DFT results

Q: What does r2SCAN+rVV10 shifted to the HSE06 gap give for Na$_3$PaGe$_2$Te$_6$ in C2/m?
A: The calculated absorption threshold measured from the band-gap energy is 0.26 eV, the photon energy at which the direct absorption coefficient reaches 10 μm⁻¹ is 2.14 eV, the absorption coefficient at 589 nm from direct transitions is 7.0 per μm and the ideal solar cell efficiency η (thickness L = 0.5 μm, direct absorption) is 22.0 %.

Q: What does DFT-r2SCAN give for CaMg2As2 in P-3m1?
A: The K/G is 1.35, the P-wave velocity V$_P$ is 5.66 km s⁻¹, the transverse sound velocity is 3.45 km s⁻¹, the mean sound velocity v$_m$ is 3.81 km s⁻¹, the Debye temperature is 398 K and the minimal lattice thermal conductivity (k$_{min}$) is 0.86 W/(m·K).

Q: What does DFT-r2SCAN give for InGaZnO$_4$ (IGZO) in R3m (biaxially strained by -1% in the (10-10) plane)?
A: The strain energy is 1.913 meV atom⁻¹ and the average in-plane normal stress (+ tensile, − compressive) is -2.522 GPa.

Q: What does r2SCAN with HSE06's shift give for amorphous Al84Nb16 oxide (remark: a learned potential made the glass)?
A: The calculated optical band gap (Tauc) is 4.549 eV and the refractive index n at λ = 633 nm is 1.822.

Q: What does r2SCAN + spin-orbit coupling give for electrons as charge carriers in Ga$_2$SiSe in I-42d?
A: The thermoelectric power at 900 K and a carrier density of 1e+18 cm⁻³ is -652 uV/K, the thermoelectric power at 900 K and a carrier density of 1e+19 cm⁻³ is -456 uV/K, the thermoelectric power at 900 K and a carrier density of 1e+20 cm⁻³ is -269 uV/K and the thermoelectric power at 900 K and a carrier density of 1e+21 cm⁻³ is -123 uV/K.

Task: estimate the DFT-HSE06 result for La2CoRhO6 in R-3 (remark: doubtful: it includes the strain energy of another functional's geometry).
Answer: enthalpy of formation -2.34 eV per atom

Task: estimate the r2SCAN+U result for Rb2NaVF6 in R-3m.
Answer: electric field gradient V$_{zz}$ at F 5.76 ×10²¹ V/m² and quadrupole asymmetry parameter for fluorine 0.35

Q: What does DFT-r2SCAN give for MgCoS$_2$ in I-42d?
A: The volume is 20.4 Å³/atom.

Task: estimate the r2SCAN+rVV10 result for MnAs$_2$Se$_4$ in C2/m.
Answer: magnetic moment 0.00 μB per atom

Q: What does r2SCAN+rVV10 give for melt-quenched amorphous 75.3SiO$_2$–12.4ZrO$_2$–9.3TiO$_2$–3.1B$_2$O$_3$ (mol%) (remark: a learned potential made the glass)?
A: The density is 2.62 g/cm³.

Q: What does DFT-PBEsol give for NiCu$_3$ in Pm-3m?
A: The softest optical mode frequency at q = 0 (negative if unstable) is 186.5 cm-1.

Task: estimate the DFT-HSE06 result for ZnGa$_4$GeSi$_3$O$_{15}$ in P2$_1$/m.
Answer: volume 11.9 Å³/atom

Task: estimate the DFT-r2SCAN result for V$_2$GaC MAX phase.
Answer: elastic tensor component C$_{11}$ 350 GPa, elastic tensor component C$_{12}$ 76.5 GPa, elastic tensor component C$_{13}$ 131 GPa, elastic tensor component C$_{33}$ 327 GPa and elastic tensor component C$_{44}$ 153 GPa

Task: estimate the DFT-r2SCAN result for a (001) slab of Ca$_3$Ni$_2$O$_7$ in Cmc2$_1$ (top layer 2 O, then Ca and, on the other side, top layer 2 O, then 2 Ca).
Answer: average surface formation energy 1.12 J/m² and half the trace of the mean surface stress tensor (tensile positive) 0.3 N/m

Task: estimate the r2SCAN+rVV10 and r2SCAN result for Sc$_2$Te$_3$ (scandium(III) telluride) in P-31c.
Answer: strongest IR peak position 187 cm-1, integrated intensity of the strongest infrared absorption band 1058 km/mol, ΣI_IR 2993 km/mol and highest LO frequency of the IR-active modes 281 cm-1

Q: What does HSE06 + spin-orbit coupling give for SrYCuSe2S in Cmcm?
A: The intrinsic carrier concentration at 900 K is 4.5e+14 per cm³.

Q: What does DFT-r2SCAN give for Sr$_2$PtSn in P2$_1$/m?
A: The real part of the dielectric function at 633 nm is 0.53 and the imaginary dielectric function ε$_2$(633 nm) is 10.

Task: estimate the r2SCAN with HSE06 band edges result for Sm on Lu's site in Lu2Ti4O11 in C2/c (in the growth that favours it most) (remark: further charges may be stable).
Answer: formation energy (E$_F$ = E$_g$/2) 0.27 eV

Task: estimate the DFT-r2SCAN result for TiFe$_2$Pd$_6$ in Fmmm.
Answer: plasma frequency 4.10 eV, rms band velocity at the Fermi level 4.51 ×10⁵ m/s, ρ$_0$ × λ 15.2 ×10⁻¹⁶ Ω m², ω$_p$,min 3.83 eV, Drude plasma energy (maximum over directions) 4.52 eV and product of resistivity and electron mean free path along the most favourable axis 12.9 ×10⁻¹⁶ Ω m²

Q: What does r2SCAN + spin-orbit coupling give for electrons as charge carriers in Nd$_2$O$_2$Te (neodymium oxytelluride) in I4/mmm?
A: The thermoelectric power at 300 K and a carrier density of 1e+18 cm⁻³ is -722 uV/K, the thermoelectric power at 300 K and a carrier density of 1e+19 cm⁻³ is -524 uV/K, the thermoelectric power at 300 K and a carrier density of 1e+20 cm⁻³ is -325 uV/K and the thermoelectric power at 300 K and a carrier density of 1e+21 cm⁻³ is -120 uV/K.

Q: What does DFT-HSE06 give for a random alloy of CaAl2Ga2O7 in C2/c?
A: The calculated VBM–CBM gap is 5.06 eV.

Task: estimate the DFT-PBEsol result for VGeAs in I4mm.
Answer: calculated VBM–CBM gap 0.00 eV

Q: What does r2SCAN+rVV10 give for TiAl$_3$(112) (I4/mmm) grown on Bi$_2$O$_2$Se(112) (I4/mmm)?
A: The minimum interfacial distance is 1.84 angstrom and the potential step due to the interface dipole is 0.432 eV.

Task: estimate the DFT-r2SCAN result for Ca2BeSi2O7 in P-421m.
Answer: piezoelectric stress coefficient e$_{33}$ maximized over crystal orientation 0.43 C m⁻², maximum longitudinal piezoelectric strain constant 4.1 pC/N, largest shear piezoelectric modulus d 10.0 pC/N, magnitude of the hydrostatic piezoelectric coefficient d$_h$ 0.0 pC/N, effective g$_{33}$ along the optimum direction 53.7 mV m/N and largest squared thickness coupling factor 1.2 %

Task: estimate the r2SCAN with HSE06 band edges result for Cl on O's site in In3(PO4)2 in I-43d (site 48e at 0.04 0.38 0.13, in the growth that favours it most).
Answer: formation energy (E$_F$ = E$_g$/2) 1.64 eV

Task: estimate the r2SCAN+D3(BJ) result for InSb$_3$S$_2$Te$_4$ in Pm.
Answer: enthalpy of formation -0.23 eV per atom

Task: estimate the r2SCAN+rVV10 result for Cs$_3$H$_2$I$_3$ in P-1.
Answer: n(Cs 5p) per atom summed over filled states 6.0, VBM-referenced center of mass of the occupied Cs 5p partial DOS -7.38 eV, n(H 1s) per atom summed over filled states 1.0, VBM-referenced center of mass of the occupied H 1s partial DOS -5.47 eV, n(I 5p) per atom summed over filled states 5.7 and VBM-referenced center of mass of the occupied I 5p partial DOS -0.61 eV

Q: What does SCAN give for La3PtGa5 in P-62m?
A: The calculated VBM–CBM gap is 0.00 eV.

Q: What does DFT-HSE06 give for ZrRuTe in F-43m?
A: The calculated lowest direct bandgap is 1.75 eV, the calculated band gap including spin-orbit coupling is 1.70 eV and the calculated smallest direct gap including spin–orbit coupling (SOC) is 1.70 eV.

Q: What does r2SCAN+rVV10 give for C10H8N2O8Se2V2 in P-1?
A: The magnetic moment is 0.00 μB per atom.

Task: estimate the r2SCAN+SOC result for Sc$_2$SbTe in R-3m.
Answer: calculated VBM–CBM gap 0.00 eV

Task: estimate the DFT-r2SCAN result for InGa$_4$N$_2$As$_3$ in Imm2.
Answer: enthalpy of formation -0.25 eV per atom